Task: estimate the GGA-PBEsol result for orthorhombic MgSiN2 (Pna21).
Answer: cell volume V 170.5 Å³ and number of atoms in the cell 16

Q: What does GGA-PBEsol give for CrS2 (Pnnm)?
A: The cell volume V is 81.95 Å³, the number of formula units Z is 2 and the volume per atom is 13.66 Å³.

Q: What does r²SCAN give for ZnAgCa (C2/m)?
A: The cell volume V (Z = 4) is 262.0 Å³.

Q: What does r²SCAN give for WO3 (P63)?
A: The cell volume V is 357.6 Å³ and the number of atoms in the cell is 24.

Task: estimate the LAK result for InAu<sub>2</sub>Pd (F-43m).
Answer: cell volume V 304.5 Å³ and number of atoms in the cell 16

Task: estimate the LDA result for Sr2AuSb (P4/mmm).
Answer: cell volume V (4 atoms) 112.7 Å³

Q: What does SevenNet-0 (machine-learned potential) give for SnNaO<sub>3</sub> (P4mm)?
A: The cell volume V (Z = 1) is 77.23 Å³.

Task: estimate the GGA-PBEsol result for Pd<sub>3</sub>Sr<sub>2</sub> (Immm).
Answer: cell volume V (Z = 2) 226.3 Å³

Task: estimate the LDA result for In<sub>3</sub>YN<sub>4</sub> (Pm-3m).
Answer: cell volume V (Z = 1) 101.9 Å³

Q: What does r²SCAN+rVV10 give for ZnAuRh<sub>2</sub>Ba<sub>4</sub> (P-6m2)?
A: The cell volume V is 297.8 Å³, the number of atoms in the cell is 8 and the volume per atom is 37.22 Å³.

Q: What does PET-OMat-S+D3(BJ) (machine-learned potential) give for VTaO<sub>5</sub> (P-1)?
A: The cell volume V (14 atoms) is 156.7 Å³.

Task: estimate the PET-OMat-S (machine-learned potential) result for Hf<sub>2</sub>EuBaO<sub>6</sub> (P4/mmm).
Answer: cell volume V (10 atoms) 144.5 Å³ and volume per atom 14.45 Å³

Task: estimate the r²SCAN result for CdZr (P4/mmm).
Answer: cell volume V (2 atoms) 43.20 Å³

Q: What does r²SCAN give for HgY (Pm-3m)?
A: The cell volume V is 50.91 Å³ and the number of atoms in the cell is 2.

Q: What does r²SCAN give for HgAg<sub>2</sub>O<sub>2</sub> (P4<sub>3</sub>2<sub>1</sub>2)?
A: The cell volume V is 324.4 Å³, the number of atoms in the cell is 20 and the volume per atom is 16.22 Å³.

Q: What does GGA-PBE give for UPt2B (P6222)?
A: The cell volume V is 202.1 Å³ and the number of atoms in the cell is 12.

Task: estimate the r²SCAN+U result for Ba2CuMo2F14 (C2/c).
Answer: cell volume V 1155 Å³, number of atoms in the cell 76 and volume per atom 15.20 Å³

Q: What does LDA give for Ag<sub>3</sub>Sb (Pmm2)?
A: The cell volume V (4 atoms) is 73.64 Å³.

Task: estimate the PET-MAD-S 1.6 (machine-learned potential) result for AlBP2 (R3m).
Answer: cell volume V (hexagonal axes, 12 atoms) 191.1 Å³

Task: estimate the GGA-PBEsol result for InGa3N4 (Pmm2).
Answer: cell volume V 98.39 Å³ and number of formula units Z 1

Task: estimate the PET-OMAD-S (machine-learned potential) result for KH<sub>2</sub>PO<sub>3</sub>Se (Cm).
Answer: cell volume V 236.8 Å³ and number of formula units Z 2

Q: What does r²SCAN give for Au5Sn (C2/m)?
A: The cell volume V (12 atoms) is 221.3 Å³.

Q: What does r²SCAN give for CrV<sub>3</sub>B<sub>6</sub> (Amm2)?
A: The cell volume V is 161.6 Å³ and the number of formula units Z is 2.

Q: What does r²SCAN give for SnGa<sub>2</sub>BaSe<sub>6</sub> (P1)?
A: The cell volume V (10 atoms) is 285.9 Å³ and the volume per atom is 28.59 Å³.

Q: What does r²SCAN+U give for Mn5O2(BO3)2 (C2)?
A: The cell volume V (30 atoms) is 350.1 Å³.

Q: What does r²SCAN give for BaGa4Se7 (Pc)?
A: The cell volume V (Z = 2) is 645.8 Å³ and the volume per atom is 26.91 Å³.

Q: What does r²SCAN give for Cd4SSe2Te (R3m)?
A: The cell volume V (hexagonal axes) is 706.5 Å³, the number of atoms in the cell is 24 and the volume per atom is 29.44 Å³.

Q: What does r²SCAN give for Zn<sub>2</sub>Ag<sub>4</sub>Ca (I4/mmm)?
A: The cell volume V (14 atoms) is 256.7 Å³.

Q: What does HSE06+D3(BJ) give for 3R-tantalum disulfide?
A: The cell volume V (hexagonal axes) is 163.5 Å³ and the number of atoms in the cell is 9.

Task: estimate the r²SCAN result for rubidium tetrafluoroborate (I4<sub>1</sub>/amd).
Answer: cell volume V 355.0 Å³ and number of atoms in the cell 24

Q: What does MACE-MPA-0 (machine-learned potential) give for SnAgLi<sub>2</sub> (Fm-3m)?
A: The cell volume V (Z = 4) is 276.0 Å³ and the volume per atom is 17.25 Å³.

Task: estimate the r²SCAN result for SnZn<sub>2</sub>Zr (P4/mmm).
Answer: cell volume V 72.52 Å³, number of atoms in the cell 4 and volume per atom 18.13 Å³